Calculated properties

1. ordered Hf2NiAs0.5P0.5 (#6): r2SCAN energy of formation -0.95 eV/atom
2. LaHIBr (#160): r2SCAN+rVV10 energy above hull 3 meV/atom, cohesive energy 4.05 eV/atom, density 5.20 g/cm³, formation energy with spin-orbit coupling -1.666 eV/atom